Computed values

Calculations on Rb2MgO2 (rubidium magnesium oxide) [Ibam] with r²SCAN yield a hole effective mass along the b axis of 1.6 m_0, a hole eff. mass (c direction) of 2.7 m_0 and a hole effective mass along a of 4.0 m_0.
With r2SCAN+rVV10 and r2SCAN, we obtain for AlSe [P63mc] a C11 of 100 GPa, a C12 of 27.6 GPa, a C13 of 9.2 GPa, a C33 of 32.7 GPa and a C44 of 8.1 GPa.
With HSE06, we obtain for Sn2CdO3 (tin cadmium oxide) [P2_1/m] a calculated band gap Eg of 0.4 eV.
With r²SCAN, we obtain for Sc4PdZn2Al intermetallic [R-3m] an unscreened intraband plasma energy of 3.67 eV, a minimum unscreened ħω_p over polarizations of 3.61 eV, a lowest bulk plasmon energy of 13.16 eV, a localised surface plasmon Q factor (−ε1/ε2) for 633 nm light of 0.05, a solar energy absorption of an opaque layer of 45 % and a daylight transmission at 10 nm thickness of 31 %.
With r²SCAN, we obtain for NbV4In [F-43m] a n(In 5p) per atom summed over filled states of 2.6 and a mean energy of the filled indium 5p states measured from the Fermi level of -2.98 eV.
With r²SCAN, we obtain for CoGaAlS4 [P4122] a volume of 18 A^3/atom.
Calculations on SrMnP2O7 [P2_1/c] with r2SCAN+U yield an electron density-of-states effective mass of 0.57 m_0, an electron effective density of states (Nc) at room temperature of 1.1e+19 cm⁻³, an E(next same-spin CB) − E(lowest CB) of 0.45 eV, a m*_DOS,h of 27 m_0, a VB effective density of states at room temperature of 3.5e+21 cm⁻³ and a valence-band separation Ev1 − Ev2 within the VBM spin channel of 0.00 eV.
Calculations on ordered Hg0.25Cd0.75Te [P-43m] (wavelength: 830) with HSE06 with independent particles, at long wavelengths yield an independent-particle refractive index n(λ → ∞) from the HSE06 band structure of 2.73 and a static-limit birefringence Δn(0) at the HSE06 independent-particle level of 0.000.
Calculations on SrCuSi (strontium copper silicide) [P-6m2] with r²SCAN yield a volume of 23 A^3/atom.
With PBEsol, we obtain for Zn2SeTe [P3m1] (at 0.5 GPa) (remark: without LO-TO splitting) a highest-frequency Γ mode without LO–TO splitting of 233 cm^-1.
Calculations on Cu3PdCl8 (copper palladium chloride) [C2/m] with r2SCAN+rVV10 yield a volume of 22 A^3/atom.
Calculations on PbSe (lead selenide) [P6_3/mmc] with r2SCAN+rVV10 yield a formation energy of -0.6 eV atom⁻¹. Measurements on PbSe (clausthalite, Fm-3m) find a formation enthalpy of -100 kJ/mol (298.15 K).
With TM, we obtain for a neutral missing Pt atom in Rh2Pt intermetallic [P-3m1] (27-atom host supercell, Pt-rich regime) (remark: doubtful: it includes the strain energy of another functional's geometry) a formation enthalpy of 1.8 eV.
With r2SCAN+rVV10, we obtain for Cs2NiRhS4 (cesium nickel rhodium sulfide) [P2/c] ([010] axis strained by -3%, remaining dimensions unchanged) a density of states within about 0.4 eV of the Fermi energy of 0.295 states/eV per atom, a spin polarization P close to the Fermi level of 94.11 % and a maximum local spin moment of 0.941 Bohr magnetons.
Calculations on TiZrCrMo3 intermetallic [R3m] with PET-OMat-S (machine-learned potential) yield a lowest optical-branch frequency at the BZ center (negative for an imaginary mode) of 162.9 cm^-1.
Calculations on Na2BaGaAlO2N2 [P2/m] with LDA yield a formation energy of -1.6 eV atom⁻¹.